BaCaMg2Pd in P4/mmm
functional: r2SCAN
nearest neighbours (Mg–Pd): 2.67 Å
nearest neighbours (Ca–Pd): 2.71 Å
nearest neighbours (Ba–Ca): 3.77 Å

PdRuF₆ in R3̄, rhombohedral
functional: r2SCAN
elastic constant (C11): 58.2 GPa
elastic constant (C12): 13.8 GPa
elastic constant (C13): 33.4 GPa
elastic constant (C33): 74.1 GPa
elastic constant (C44): 38.0 GPa
elastic constant (C14): -17.2 GPa

Cmcm YSi(111) on P212121 BaGeO3(001)
functional: r2SCAN+rVV10
remark: this method failed a lab check: work of separation
work of separation: 0.775 J/m²

Cs₂AgGaF₆ in Fm3̄m, cubic
functional: HSE06+D3
calculated band gap: 4.90 eV

Cs2W(O2)4 in P21/c
functional: r2SCAN
mean Bader basin volume (Cs): 35.9 Å³
mean Bader basin volume (W): 8.5 Å³
mean Bader basin volume (O): 14.9 Å³

tantalum disilicide in P3₁12, trigonal, Be-on-Si substitution, 1 in 18
functional: HSE06
density of states within about 0.4 eV of the Fermi level: 0.225 states/eV per atom

Cr₄Mg in I4/m, tetragonal, on the lattice of Cr4Al
functional: PBEsol
density of states within about 0.2 eV of the Fermi level: 0.818 states/eV per atom
shear modulus (Hill average): 73.58 GPa
Young's modulus (Hill average): 199.8 GPa
elastic constant C11: 317.8 GPa
elastic constant C12: 203.6 GPa
elastic constant C13: 166.2 GPa

FeInF₆ in R3̄, rhombohedral, at 600 K
functional: r2SCAN+U
median free path (heat carriers): 7.1 nm
median speed (heat carriers): 2.9 km/s
median lifetime (heat carriers): 2.4 ps

Y₅Ru₃Ga₂ in I2₁3, cubic
functional: r2SCAN
states at the Fermi level per eV per atom of its element (Y 4d): 0.47
states at the Fermi level per eV per atom of its element (Ru 4d): 0.43
states at the Fermi level per eV per atom of its element (Ga 4s): 0.044
states at the Fermi level per eV per atom of its element (Ga 4p): 0.51

C₈H₁₂N₄ in P1̄, triclinic
functional: HSE06+BSE
binding energy of the lowest direct exciton: 3.928 eV

monoclinic hafnium oxide in P2₁/c, monoclinic, complex of an In-on-Hf substitution and the F interstitial
functional: r2SCAN
remark: In_Hf–F_i can rearrange into a lower defect; F_i can rearrange into a lower defect
binding energy (positive if they attract) (In_Hf(-1) + F_i(-1) → In_Hf–F_i(-2)): -0.05 eV

ZnAlMoO₄ in Cmcm, orthorhombic
functional: r2SCAN+U
shear modulus: 65.3 GPa
Young's modulus: 176 GPa
Poisson ratio: 0.34
density: 5.31 g/cm³
hydrostatic bulk modulus: 185 GPa
universal anisotropy index: 0.87

CaF2-type cobalt disilicide
functional: r2SCAN
interband ε2 (3 eV): 11
interband ε2 (5 eV): 8.7

defect pyrochlore RbFe₂F₆
functional: r2SCAN+U
energy above hull: 0.0 meV/atom
density: 3.90 g/cm³

hexagonal GeSb4Te7 in P-3m1, neutral Ge vacancy, Ge-rich
functional: r2SCAN+rVV10
unrelaxed formation energy: 0.04 eV
change of net moment: 0.0 μB

Cr3TeI6Br in P3m1
functional: r2SCAN+U+rVV10
sizes of spin moments (with spin-orbit coupling, Cr): 3.27 μB
sizes of spin moments (with spin-orbit coupling, Te): 0.36 μB
net spin moment (with spin-orbit coupling): 9.07 μB per formula unit